First-principles data

r2SCAN+rVV10 run on Rb₃HTe [Pm3̄m, cubic] finished: unit cell volume (Z = 1) = 170.3 Å³
PET-OMAD-S+D3(BJ) (machine-learned potential) run on C5H8Se3 [C2/c] finished: unit cell volume = 744.9 Å³, number of formula units Z = 4
HSE06 run on BaSrCu₂Ge₆ [Amm2, orthorhombic] finished: unit cell volume = 414.4 Å³, number of atoms in the cell = 20, volume per atom = 20.72 Å³
r²SCAN run on LaThPd₂Si₆ [P4mm, tetragonal] finished: unit cell volume = 181.2 Å³, number of atoms in the cell = 10
BLYP run on TaMoCN [P3m1] finished: unit cell volume (Z = 1) = 45.02 Å³, volume per atom = 11.26 Å³
PBEsol run on ZrTa₂PdZn₂ [I4mm, tetragonal] finished: unit cell volume (24 atoms) = 395.3 Å³, volume per atom = 16.47 Å³
PBEsol run on LaAu₂ZnGa₂ [P3̄m1, trigonal] finished: unit cell volume = 116.7 Å³, number of formula units Z = 1, volume per atom = 19.45 Å³
PET-OMat-S (machine-learned potential) run on Cr₃Co [Pm3̄n, cubic] finished: unit cell volume (8 atoms) = 89.92 Å³
MACE-MPA-0+D3(BJ) (machine-learned potential) run on Na₃InF₆ [Fm3̄m, cubic] finished: unit cell volume (Z = 4) = 621.7 Å³
PBE run on ZrTi₂NbSi₈ [Amm2, orthorhombic] finished: unit cell volume = 364.2 Å³, number of atoms in the cell = 24, volume per atom = 15.18 Å³
PET-OMat-S (machine-learned potential) run on fluorite-type NbH₂ [Fm3̄m, cubic] finished: unit cell volume = 96.03 Å³, number of formula units Z = 4, volume per atom = 8.002 Å³
r²SCAN run on HfZrO4 [P-4m2] finished: unit cell volume = 66.68 Å³, number of atoms in the cell = 6
PBEsol run on Mn₃CoRuGe₃ [P6₃22, hexagonal] finished: unit cell volume = 212.6 Å³, number of atoms in the cell = 16, volume per atom = 13.29 Å³
PBEsol run on LaNi₁₂B₆ [R3̄m, rhombohedral] finished: unit cell volume (hexagonal axes) = 569.0 Å³, number of formula units Z = 3
WC run on AuPAs [P2₁3, cubic] finished: unit cell volume = 229.0 Å³, number of formula units Z = 4
r²SCAN run on Nb₁₄RhPd [Cmmm, orthorhombic] finished: unit cell volume = 559.7 Å³, number of formula units Z = 2, volume per atom = 17.49 Å³